Crystal; Space group; Theory; Result
double perovskite NbAlCa₂O₆; -; r2SCAN+rVV10; conventional cell volume (20 atoms) 219.6 Å³
RuNbN2; P4/mmm; DFT (PBE); conventional cell volume (Z = 1) 41.66 Å³
trigonal In₆N₃PAs₂; P31m; SevenNet-l3i5 (machine-learned potential); conventional cell volume (12 atoms) 257.4 Å³
orthorhombic Ni₂CaO₄; Pbcm; r2SCAN+U; "conventional cell volume 282.8 Å³; number of formula units Z 4"